formula & symmetry & functional & remark & result \\
\hline
SrHf3S6 & C2/m & PBEsol & - & unit cell volume 465.4 Å³; number of atoms in the cell 20; volume per atom 23.27 Å³ \\
KSc$_{4}$Zr$_{4}$Nb$_{2}$C$_{9}$F$_{2}$ & R3m & r2SCAN+rVV10 & - & unit cell volume (hexagonal axes, Z = 3) 850.7 Å³ \\
Ba$_{4}$CoNbO$_{8}$ & Cmmm & r2SCAN+U & - & unit cell volume (28 atoms) 443.0 Å³ \\
HfMn$_{2}$ & P6$_{3}$/mmc & r²SCAN & - & unit cell volume 379.2 Å³; number of formula units Z 8; volume per atom 15.80 Å³ \\
SnO (stannous oxide) & F$\bar{4}$3m & optB88-vdW & - & unit cell volume 170.9 Å³; number of atoms in the cell 8 \\
Ga$_{2}$AlBSb$_{4}$ & I$\bar{4}$2m & PBEsol & - & unit cell volume (Z = 2) 409.5 Å³ \\
Sc2TiO5 & P21/c & r²SCAN & - & unit cell volume (Z = 4) 400.3 Å³; volume per atom 12.51 Å³ \\
NiAs-type iron monotelluride & - & SevenNet-0 (machine-learned potential) & doubtful: it relaxed to a cell whose proportions differ from the given one's by over 8% & unit cell volume (4 atoms) 73.19 Å³ \\
TiO2 & C2/m & HSE06 & - & unit cell volume (18 atoms) 208.9 Å³ \\
Sr2HfNbO6 & P4/mmm & SevenNet-0 (machine-learned potential) & - & unit cell volume 139.7 Å³; number of atoms in the cell 10 \\
AgCd$_{2}$InS$_{4}$ & P2/m & HSE06+D3 & - & unit cell volume (16 atoms) 370.4 Å³; volume per atom 23.15 Å³ \\
PbHfS$_{3}$ & R3c & PBEsol & - & unit cell volume (hexagonal axes, Z = 6) 699.0 Å³; volume per atom 23.30 Å³ \\
KRbAg$_{2}$ZrTe$_{4}$ & P2 & SevenNet-l3i5 (machine-learned potential) & - & unit cell volume 326.0 Å³; number of atoms in the cell 9 \\
SnSe & Cmcm & r2SCAN+rVV10 & - & unit cell volume 267.4 Å³; number of formula units Z 4 \\
Ti$_{2}$Zr$_{3}$Al & R32 & PET-OMat-S (machine-learned potential) & - & unit cell volume (hexagonal axes, 18 atoms) 362.5 Å³ \\
SnGe & Imm2 & r²SCAN & - & unit cell volume 346.0 Å³; number of atoms in the cell 12; volume per atom 28.84 Å³ \\